{"formula": "Mg2Mn2N", "sg": "P4/mmm", "xc": "AM05", "magnetic moment [μB/formula unit]": 0.00}
{"formula": "NiMn", "sg": "P4/mmm", "xc": "BLYP", "net moment per formula unit [μB]": 0.00}
{"formula": "lanthanum fluoride selenide (LaSeF)", "sg": "P63/mmc", "xc": "r2SCAN+D4", "total magnetic moment [μB per formula unit]": 0.00}
{"formula": "EuTaWO6", "sg": "P4mm", "xc": "r²SCAN", "total spin moment [μB/formula unit]": 0.00}